Simulation summary

HfSiAs (P4/nmm)
functional: GGA-PBEsol
volume of the conventional unit cell: 103.5 Å³
number of atoms in the cell: 6
volume per atom: 17.25 Å³

CsSrAs (P4/nmm)
functional: DFT-LDA
volume of the conventional unit cell (6 atoms): 226.6 Å³
volume per atom: 37.77 Å³

YAl3O6 (R3)
functional: DFT-LDA
volume of the conventional unit cell (hexagonal axes): 279.8 Å³
number of formula units Z: 3

MnRh2Pt6 (C2/m)
functional: GGA-PBEsol
remark: not the ground state
volume of the conventional unit cell: 259.7 Å³
number of formula units Z: 2